First-principles data

ScZrPt6 in P4/mmm by r2SCAN meta-GGA → ΔE_hull 0.0 meV per atom, cohesive energy (E_coh) 6.61 eV/atom, density of states at the Fermi level 0.40 per eV per atom, γ_bare 7.52 mJ/(mol K²), ρ 16.95 g cm⁻³, heat of formation with spin-orbit effects included -1.101 eV/atom